CrS (chromous sulfide) (P63/mmc), +2.4% biaxial strain in (0001), no Poisson relaxation; WC; net spin moment: 0.00 μB per atom
PbLa2Cl8 (C2/m); r²SCAN+rVV10 shifted to the HSE06 gap; real part of the refractive index at 589 nm with the electric field 32° off the a axis: 2.02; n (λ = 589 nm, E at 14° to c): 2.09; index of refraction for b-polarized light (589 nm): 2.10
VCo7 (P-6m2); SevenNet-l3i5 (machine-learned potential); G_Hill: 70.03 GPa; Young's modulus E in the Hill approximation: 183.5 GPa; elastic stiffness c11: 256.5 GPa; elastic stiffness c12: 133.5 GPa; elastic stiffness c13: 86.70 GPa; elastic stiffness c33: 327.1 GPa
CaWO4 (calcium wolframate) (I41/a), +1% [001] uniaxial strain; PBEsol; lowest zone-centre optic mode frequency (negative when imaginary): 74.60 1/cm; average high-frequency dielectric constant: 3.908; orientationally averaged refractive index in the long-wavelength limit: 1.977; birefringence Δn (n_e − n_o): 0.022 [expt.: unstrained CaWO4 (I41/a): electronic permittivity = 3.5 (single crystal, along c); unstrained CaWO4 (scheelite, I41/a): refractive index = 1.918 (at 589 nm), size of the birefringence = 0.017 (at 589 nm)]
BaAg4Ge (Cmcm); r²SCAN; V_zz at the Ba nucleus: 7.62 ×10²¹ V/m²; Ba quadrupolar asymmetry parameter η_Q: 0.00; magnitude of the Ba quadrupole coupling constant: 43.5 MHz; highest NQR transition frequency for Ba: 21.8 MHz; V_zz at the Ge nucleus: -4.76 ×10²¹ V/m²; Ge quadrupolar asymmetry parameter η_Q: 0.36
tetragonal InGaSb2(001) [zincblende (100)] with a cubic AlSb(100) overlayer, coincidence cell 4; r²SCAN+rVV10; shortest interatomic distance across the interface: 2.68 Å
Cs2PuI4Cl2 (C2/m); r²SCAN+U; net spin moment: 0.00 μB per atom
ordered Sn0.2Ge0.8Te0.8Se0.2 (R3m); r²SCAN+rVV10; ab-plane effective electron mass: 0.31 m0; m_e* along c: 0.11 m0
ordered SrPd2As0.5P1.5 (P-4m2); HSE06; calculated E_gap: 0.00 eV
MgLa2ZrO6 (R-3), biaxially strained by +1% in the (0001) plane; GAM; harmonic average of the effective mass of holes over crystal directions: 1.201 m0; elastic strain energy: 1.990 meV per atom; mean biaxial stress (tension positive): 3.054 GPa
Sr5EuMg2Ag4 (I4/mmm); PBEsol; net spin moment: 0.61 μB per atom
SrPdSi3(101) surface (I4mm), outermost layer Si, subsurface Pd; r²SCAN; E_vac − E_F: 4.88 eV
CaCu (Pnma); r²SCAN; magnitude of the Cu quadrupole coupling constant: 16.2 MHz; highest NQR transition frequency for Cu: 9.27 MHz
ordered Ba0.5Sr1.5Ir (C2/m); r²SCAN+rVV10 (remark: metallic, and in good metals electrons carry most of the heat); bulk modulus divided by modulus of rigidity: 2.31; speed of longitudinal sound waves: 2.58 km/s; transverse elastic wave velocity v_t: 1.35 km/s; average sound velocity: 1.51 km/s; θ_Debye: 134 K; minimum lattice thermal conductivity: 0.26 W/mK
cubic Ni(111) with a hexagonal Ta4AlC3(0001) overlayer; r²SCAN+rVV10; ideal work of separation (W_sep): 5.36 J/m^2; shortest interatomic distance across the interface: 2.40 Å; contact potential V_c: -0.0349 eV
TiBiSb (Fmmm); r²SCAN; mean Ti Bader volume: 12.5 Å3; mean Bi Bader volume: 28.0 Å3; mean Sb Bader volume: 28.3 Å3
CdBeSe2 (I-42d); r²SCAN; 4d orbital population per Cd atom (occupied states): 10; band center ε_4d − E_VBM of occupied Cd states: -7.90 eV; 4p orbital population per Se atom (occupied states): 4.8; band center ε_4p − E_VBM of occupied Se states: -2.29 eV
KLaO2 (R-3m); PBEsol; lowest zone-centre optic mode frequency (negative when imaginary): 88.81 1/cm; κ_l,avg (300 K): 4.794 W/mK; basal-plane (⊥ c) lattice thermal conductivity at T = 300 K: 5.986 W/mK; lattice contribution to the c-axis thermal conductivity at 300 K: 2.410 W/mK; orientation-averaged phonon thermal conductivity at 300 K for isotopically pure material: 4.810 W/mK
LiMg3La2Pd4 (C222); PBEsol; polycrystalline longitudinal sound velocity: 3.858 km/s; speed of sound (shear waves, polycrystal): 1.715 km/s; θ_D from the mean sound velocity: 210.7 K
Sc2RuNi (P4/mmm), pressurized to 10 GPa; PBEsol; lowest zone-centre optic mode frequency (negative when imaginary): 158.2 1/cm
La10Se19 (P42/n); r²SCAN+rVV10; bulk modulus: 70 GPa
FrEuW2O8 (C2/c); HSE06; maximum absolute local magnetic moment on Eu (atomic-sphere integration): 5.91 μB
CaRuB4 (Cmmm); r²SCAN; stiffness matrix element C11: 463 GPa; stiffness matrix element C12: 74.3 GPa; stiffness matrix element C13: 86.9 GPa; stiffness matrix element C22: 444 GPa; stiffness matrix element C23: 89.8 GPa; stiffness matrix element C33: 401 GPa
CaEu(OH)2Cl2 (P3m1); r²SCAN shifted to the HSE06 gap; zero-frequency electronic refractive index: 1.73; high-frequency dielectric constant ε_∞: 2.99; n(589 nm): 1.78; Δn (long-wavelength limit): 0.044; double refraction for 589 nm light: 0.069; Abbe's number: 16
Na2CeCuF8 (P-1); r²SCAN shifted to the HSE06 gap; direct optical absorption onset E_onset at 1 μm⁻¹: 3.31 eV; calculated absorption onset relative to the band gap: 0.26 eV; direct optical absorption onset E_onset at 10 μm⁻¹: 3.43 eV; α_dir(589 nm): 0.00 per μm; ideal PCE at 0.5 μm absorber thickness (direct transitions only): 2.3 %
Co3Ga4 (Cmmm); r²SCAN; volume per atom: 12.6 Å^3/atom
Mg5In2Ga5 (C2/m); r²SCAN; 5s orbital population per In atom (occupied states): 1.4; centre of gravity of the occupied In 5s states with respect to the Fermi energy: -5.34 eV; 5p orbital population per In atom (occupied states): 2.6; centre of gravity of the occupied In 5p states with respect to the Fermi energy: -3.05 eV; 4s orbital population per Ga atom (occupied states): 1.4; centre of gravity of the occupied Ga 4s states with respect to the Fermi energy: -5.79 eV
WTeSe on MoSe2; HSE06 with r²SCAN's spin-orbit shift; calculated bandgap of MoSe2: 1.79 eV; calculated bandgap of WTeSe: 1.49 eV
Ag2MnF6 (P42/mnm); r²SCAN + spin-orbit coupling; anisotropy constant K: -0.053 MJ/m³; E_MCA: -0.044 meV per magnetic atom; spin-only magnetisation: 0.27 T
SrMgRh (P4/nmm); r²SCAN; ε_1 at 633 nm: -3.3; imaginary part of the relative permittivity at 633 nm: 16
Cs2LiScCl6 (R-3m), Sc on Li's site; r²SCAN+rVV10 with HSE06 band edges (remark: further charges may be stable); zero-phonon line for hole capture in charge state +1: 3.32 eV; mean phonon energy E_ph for capture of a hole by the +1 charge state: 37 meV
Li2S5O16 (C2/c); r²SCAN; energy above the convex hull: 0.0 meV per atom; cohesive energy of the solid: 4.19 eV atom⁻¹; D_calc: 2.39 g cm⁻³